r2SCAN+U predicts that MnO (space group P6_3/mmc) has a cell volume of 219.6 Å³ and a number of formula units Z of 10.
MACE-MPA-0 (machine-learned potential) predicts that TaNbAs3P (space group Cm) has a cell volume of 423.6 Å³ and a number of formula units Z of 4.
PET-OMat-S+D3(BJ) (machine-learned potential) gives HfSiO4 (space group Cmmm) a cell volume (Z = 2) of 122.3 Å³.
r2SCAN meta-GGA predicts that InGa3 (space group Pmn2_1) has a cell volume of 171.8 Å³, a number of atoms in the cell of 8 and a volume per atom of 21.47 Å³.
DFT (PBEsol) gives Mg2HfZrN4 (space group P2/m) a cell volume of 89.71 Å³ and a number of formula units Z of 1.
PBE+D3(BJ) gives V2SSe3 (space group P3m1) a cell volume (6 atoms) of 108.8 Å³.
r2SCAN meta-GGA predicts that ScTiNi2 (space group Fm-3m) has a cell volume (16 atoms) of 230.9 Å³.
r2SCAN meta-GGA gives Ni15Al4Sn (space group P4/mmm) a cell volume of 225.8 Å³ and a number of formula units Z of 1.
r2SCAN meta-GGA predicts that TlUO3 (space group Pm-3m) has a cell volume (Z = 1) of 81.15 Å³.
DFT (PBEsol) gives Ba2Nb3O8 (space group C2/m) a cell volume (Z = 2) of 395.8 Å³.
r2SCAN+D4 gives Ga4Sb3P (space group P-43m) a cell volume of 208.9 Å³ and a number of formula units Z of 1.
PET-OMAD-S+D3(BJ) (machine-learned potential) gives Al4P3As (space group R3m) a cell volume (hexagonal axes) of 984.4 Å³, a number of formula units Z of 6 and a volume per atom of 20.51 Å³.
PBE+U gives Cr2Sb2Ga2O9 (space group Pbam) a cell volume (Z = 2) of 403.2 Å³.
r2SCAN meta-GGA predicts that ScAg3In2 (space group P6_3/mmc) has a cell volume (Z = 2) of 239.2 Å³.
r2SCAN meta-GGA gives Ti2MoFe6 (space group P6_3/mmc) a cell volume (36 atoms) of 474.8 Å³.
HSE06 hybrid DFT gives Al5Si (space group P-62m) a cell volume of 95.86 Å³, a number of formula units Z of 1 and a volume per atom of 15.98 Å³.